Computed values

With r²SCAN+rVV10 with HSE06 band edges, we obtain for orthorhombic LaYO3 (100)/cubic BaSnO3 (110) a VBM of the film relative to the substrate of 0.230 eV and a CBM of the film relative to the substrate of 4.00 eV.
With r²SCAN+rVV10 shifted to the HSE06 gap, we obtain for CsAgPdCl6 [P312] a direct optical absorption onset E_onset at 10 μm⁻¹ of 1.85 eV and a theoretical maximum power conversion efficiency of a 0.5 μm thick solar cell from direct absorption of 14.9 %.
Calculations on C on the O site (C_{O}) in Zn2AlO2N [Cmc2_1] with r²SCAN with HSE06 band edges (remark: further charges may be stable) yield a zero-phonon transition energy for electron capture by the q = +3 defect of 1.72 eV, a relaxation energy for electron capture in charge state +3 of 0.99 eV and a mean phonon energy of the q → q − 1 electron-capture transition with q = +3 of 79 meV.
With HSE06, we obtain for HfMnAuRh [F-43m] (remark: without LO-TO splitting) a highest optical phonon frequency at Γ of 187 cm^-1.
Calculations on K2WF6 [C2/m] with r²SCAN+U yield a computed smallest direct band-gap energy Eg,dir of 2.38 eV and a computed band gap with SOC of 2.37 eV.
With BEEF-vdW, we obtain for La3Rh4Ga4 [Immm] a ΔHf of -0.8 eV/atom.
Calculations on CeMn7Pt24 [Pm-3m] with r2SCAN yield a ΔHf of -0.6 eV/atom.
Calculations on γ-Bi2MoO6 (100)/cubic Si (100) with r²SCAN+rVV10 with HSE06 band edges yield a VBM of the film relative to the substrate of -2.01 eV and a CBM of the film relative to the substrate of -0.08 eV.
Calculations on ZnBe3Se4 [Pmn21] with HSE06 yield a computed bandgap of 3.9 eV.
Calculations on La3Mg4Ga4 [Immm] with r2SCAN yield a La 5d projected DOS at the Fermi level (states/eV per La atom) of 0.54, a La 4f projected DOS at the Fermi level (states/eV per La atom) of 0.056, a Ga 4s projected DOS at the Fermi level (states/eV per Ga atom) of 0.014 and a Ga 4p projected DOS at the Fermi level (states/eV per Ga atom) of 0.34.
Calculations on a neutral vacant La site (Va_{La}) in LaZn3N3 [P6_3/mmc] (42-atom supercell, referenced to the pure elements) with BLYP (remark: doubtful: it includes the strain energy of another functional's geometry) yield an energy of formation of 5.4 eV.
With r2SCAN, we obtain for Ba2Y(BO3)2Cl [P2_1/m] an average net Bader charge per Ba atom of 1.63 e, an average net Bader charge per Y atom of 2.31 e, an average net Bader charge per B atom of 2.40 e, an average net Bader charge per O atom of -1.59 e and an average net Bader charge per Cl atom of -0.83 e.
Calculations on In2SnS [I-42d] (+1.5% (001) biaxial strain, out-of-plane dimension fixed) with PET-OMat-S (machine-learned potential) yield a lowest optical-branch frequency at the BZ center (negative for an imaginary mode) of 37.22 cm^-1.
Calculations on Rb2BaAs2O6 [C2/m] with r²SCAN with spin–orbit coupling yield a spin-splitting energy ΔE (VB) of 0.00 meV, an α (VB spin splitting) of 0.00 eV Å, a magnitude of the conduction-band spin splitting of 0.00 meV and a spin-splitting strength α in the conduction band of 0.00 eV Å.
With r²SCAN+rVV10 with HSE06 band edges, we obtain for a H interstitial (H_{i}) in WO(P2O7) [C2/m] (optimal growth conditions for forming the defect) (remark: further charges may be stable) a defect formation energy E^f for a mid-gap Fermi level of -0.34 eV.
Calculations on Sn3PbSi2 [Imm2] with BEEF-vdW yield a density of states N(E) averaged over approximately EF ± 0.2 eV of 0.131 states/eV per atom.
With r²SCAN+rVV10, we obtain for C7H9ClN4O2 [P-1] an elastic constant C11 of 23.3 GPa, an elastic constant C12 of 11.2 GPa, an elastic constant C13 of 9.0 GPa, an elastic constant C22 of 19.0 GPa, an elastic constant C23 of 7.2 GPa and an elastic constant C33 of 34.9 GPa.
Calculations on Rh3Zn2Al [Cmmm] with r2SCAN yield a bare conduction-electron plasma energy Ep of 6.15 eV, an unscreened plasma energy (minimum over polarisation directions) of 6.03 eV, a lowest bulk plasmon energy of 19.30 eV, a −ε′/ε″ (633 nm) of 0.05, a solar-weighted absorptance of an optically thick sample of 39 % and a visible transmittance T_vis at a film thickness of 10 nm of 30 %.
Calculations on TiCd2Sb [P4/nmm] with r2SCAN yield a V/N of 22 Å^3/atom.
With HSE06, we obtain for K2CrMoN4 [P1] a computed bandgap of 1.3 eV.
With r²SCAN+rVV10, we obtain for RaGdCuSe3 [Cmcm] a VBM-referenced center of mass of the occupied Se 4p partial DOS of -2.59 eV.
Calculations on Cl on the O site (Cl_{O}) in Y3ScO6 [Ia-3] with r²SCAN with HSE06 band edges yield an unpaired-spin count for q = +1 of 0.00, an unpaired-spin count for q = 0 of 1 and an unpaired-spin count for q = -1 of 0.00.
With r²SCAN+U+rVV10, we obtain for MnBC5O5Cl2 [Fdd2] a bulk elastic modulus of 11 GPa.
With r2SCAN, we obtain for TiSb2 [I4/mcm] a ρa(300 K) of 56 μΩ cm and a c-axis resistivity at 300 K of 43 μΩ cm.